Within MACE-MPA-0 (machine-learned potential), Pb₂HgSeTe₂ (P1) is found to have a frequency of the lowest Γ-point optical mode (negative values denote imaginary frequencies) of 24.50 1/cm. CdZn₂S₂Se (C222) was studied in PET-MAD-S 1.6 (machine-learned potential), where its frequency of the lowest Γ-point optical mode (negative values denote imaginary frequencies) equals 34.88 1/cm. Within PBEsol, β-MoGe2 (I4/mmm) (+0.8% uniaxial strain along [001]) is found to have a frequency of the lowest Γ-point optical mode (negative values denote imaginary frequencies) of 192.7 1/cm. Within r2SCAN, copper(I) nitrate (R-3c) is found to have a frequency of the lowest Γ-point optical mode (negative values denote imaginary frequencies) of 108.2 1/cm, a direction-averaged lattice contribution to the thermal conductivity at room temperature of 1.492 W m⁻¹ K⁻¹, an in-plane (⊥ c) lattice thermal conductivity at room temperature of 1.519 W m⁻¹ K⁻¹, a κph ∥ c at room temperature of 1.437 W m⁻¹ K⁻¹ and a mean phonon thermal conductivity κph at room temperature, excluding phonon-isotope scattering of 1.499 W m⁻¹ K⁻¹. antifluorite lithium telluride (-1.5% isotropic strain within the (001) plane) was studied in PBEsol+D3(BJ), where its frequency of the lowest Γ-point optical mode (negative values denote imaginary frequencies) equals 299.7 1/cm. Within vdW-DF-cx, L10 iron platinum (at the lattice parameters of RuPt) is found to have a frequency of the lowest Γ-point optical mode (negative values denote imaginary frequencies) of 120.7 1/cm. Within HISS, Zn₃Al (P-6m2) is found to have a frequency of the lowest Γ-point optical mode (negative values denote imaginary frequencies) of 45.50 1/cm. BaOCl (C2/m) was studied in PBEsol+D3, where its frequency of the lowest Γ-point optical mode (negative values denote imaginary frequencies) equals 73.15 1/cm. Within PET-OMAD-S (machine-learned potential), In4Ga3P7 (R3m) is found to have a frequency of the lowest Γ-point optical mode (negative values denote imaginary frequencies) of 31.93 1/cm, a direction-averaged lattice contribution to the thermal conductivity at room temperature of 25.96 W m⁻¹ K⁻¹, an in-plane (⊥ c) lattice thermal conductivity at room temperature of 28.61 W m⁻¹ K⁻¹, a κph ∥ c at room temperature of 20.65 W m⁻¹ K⁻¹ and a mean phonon thermal conductivity κph at room temperature, excluding phonon-isotope scattering of 26.42 W m⁻¹ K⁻¹. Within PBEsol, EuY₂O₄I (P4/mmm) (at the lattice parameters of EuSb₂O₄I) is found to have a frequency of the lowest Γ-point optical mode (negative values denote imaginary frequencies) of 29.87 1/cm. Within r2SCAN, ordered Fe₂As₀.₅P₀.₅ (Imma) (remark: not the ground state) is found to have a frequency of the lowest Γ-point optical mode (negative values denote imaginary frequencies) of -105.5 1/cm. ordered AlTe₀.₂₅Se₀.₅S₀.₂₅ (Pm) was studied in rVV10, where its frequency of the lowest Γ-point optical mode (negative values denote imaginary frequencies) equals 60.02 1/cm. PNO₂F₆ (Cmmm) was studied in PBEsol+D3 (remark: doubtful: it relaxed to a cell whose proportions differ from the given one's by over 8%), where its frequency of the lowest Γ-point optical mode (negative values denote imaginary frequencies) equals 21.84 1/cm. Zn₆S₂SeTe₃ (P3m1) was studied in Stillinger-Weber (force field), where its frequency of the lowest Γ-point optical mode (negative values denote imaginary frequencies) equals 35.76 1/cm. HfSn₃S₃Se₅ (P3m1) (ε_[11-20] = +1.5%, uniaxial) was studied in rVV10, where its frequency of the lowest Γ-point optical mode (negative values denote imaginary frequencies) equals 14.50 1/cm. Within SevenNet-0 (machine-learned potential), Fe₄Ir (I4/m) (uniaxially strained by +3% along [110], zero transverse strain) is found to have a frequency of the lowest Γ-point optical mode (negative values denote imaginary frequencies) of 104.2 1/cm.